| Formula | Symmetry | System | Method | Remark | Result |
|---|---|---|---|---|---|
| filled skutterudite ThRu₄P₁₂ | - | p-type carriers | r2SCAN with spin–orbit coupling | The undoped crystal's own electrons and holes change the coefficient by 10 μV/K or more up to 10¹⁸ per cm³ at 300 K, up to 10¹⁹ at 600 K and up to 10²⁰ at 900 K, and the second set's often at heavier doping and lower temperature too. Those values hang on the gap, and on giving electrons and holes the same relaxation time. r2SCAN usually makes a gap too narrow. HSE06 gives these bands a gap of 0.37 eV | Seebeck coefficient at 600 K (doping 1e+18 per cm³) 83 μV/K; Seebeck coefficient at 600 K (doping 1e+19 per cm³) 121 μV/K; Seebeck coefficient at 600 K (doping 1e+20 per cm³) 78 μV/K |
| SrYAgTe₂Se | Cmcm | p-type carriers | HSE06 with spin–orbit coupling | - | Seebeck coefficient at 600 K (doping 1e+18 per cm³) 538 μV/K; Seebeck coefficient at 600 K (doping 1e+19 per cm³) 344 μV/K; Seebeck coefficient at 600 K (doping 1e+20 per cm³) 171 μV/K; Seebeck coefficient at 600 K (doping 1e+21 per cm³) 51 μV/K |
| KSbB₂O₆ | Cc | n-type carriers | r2SCAN with spin–orbit coupling | - | Seebeck coefficient at 600 K (doping 1e+18 per cm³) -529 μV/K; Seebeck coefficient at 600 K (doping 1e+19 per cm³) -332 μV/K; Seebeck coefficient at 600 K (doping 1e+20 per cm³) -152 μV/K; Seebeck coefficient at 600 K (doping 1e+21 per cm³) -45 μV/K |
| MoO3 | Cmcm | electrons | r2SCAN with spin–orbit coupling | The undoped crystal's own electrons and holes change the coefficient by 10 μV/K or more up to 10¹⁹ per cm³ at 600 K and up to 10²⁰ at 900 K, and the second set's often at heavier doping and lower temperature too. Those values hang on the gap, and on giving electrons and holes the same relaxation time. r2SCAN usually makes a gap too narrow. HSE06 gives these bands a gap of 1.10 eV | Seebeck coefficient at 600 K (doping 1e+18 per cm³) -242 μV/K; Seebeck coefficient at 600 K (doping 1e+19 per cm³) -275 μV/K; Seebeck coefficient at 600 K (doping 1e+20 per cm³) -156 μV/K; Seebeck coefficient at 600 K (doping 1e+21 per cm³) -36 μV/K |